Computed values

Q: What does r²SCAN+rVV10 with HSE06 band edges give for the PbSe(110) [Fm3̄m]/ZnTe(110) [F4̄3m] heterojunction?
A: The conduction-band edge of PbSe above that of ZnTe is -1.64 eV.

Task: estimate the r²SCAN+rVV10 with HSE06 band edges result for the NiFe₂O₄(011) [Imma] [spinel (111)]/Ba₃P₂O₈(0001) [R3̄m] heterojunction.
Answer: conduction-band edge of NiFe₂O₄ above that of Ba₃P₂O₈ -5.26 eV